First-principles data

Formula, Space group, Theory, Energy of formation [eV per atom]
Ba3CaH7, Cmcm, DFT-r2SCAN, -0.56